Computed values

formula	space group	theory	remark	result
Zr2VAu	P4/mmm	r2SCAN	-	cell volume V 77.52 Å³; number of atoms in the cell 4
VCd$_{3}$	Pm$\bar{3}$m	MACE-MPA-0 (machine-learned potential)	not the ground state	cell volume V (Z = 1) 79.19 Å³
geikielite (MgTiO3)	R-3	PBEsol	-	cell volume V (hexagonal axes, 30 atoms) 306.0 Å³; volume per atom 10.20 Å³
ZnGaAlSiN4	I-4	HSE06	-	cell volume V 168.5 Å³; number of atoms in the cell 16
CoNiCuIn	Pmmm	PET-OMat-S (machine-learned potential)	-	cell volume V 53.27 Å³; number of atoms in the cell 4
Ba$_{2}$CoGe	Cm	HSEsol	doubtful	cell volume V (8 atoms) 306.0 Å³; volume per atom 38.25 Å³
CoNi	P4/nmm	PBEsol	-	cell volume V 41.51 Å³; number of atoms in the cell 4; volume per atom 10.38 Å³
Cs6OCl4	R-3c	PET-OMat-S+D3(BJ) (machine-learned potential)	-	cell volume V (hexagonal axes) 2559 Å³; number of formula units Z 6
alpha-zirconium monosilicide	Pnma	PET-MAD-S 1.6 (machine-learned potential)	-	cell volume V 141.6 Å³; number of formula units Z 4
Rb2SeI6	Fm-3m	HSE06	-	cell volume V 1545 Å³; number of formula units Z 4; volume per atom 42.92 Å³
Ni3Pd	P63/mmc	PBE	-	cell volume V 96.91 Å³; number of atoms in the cell 8; volume per atom 12.11 Å³
Mn$_{6}$SnO$_{8}$	Fm$\bar{3}$m	HSE06	-	cell volume V (Z = 4) 706.2 Å³; volume per atom 11.77 Å³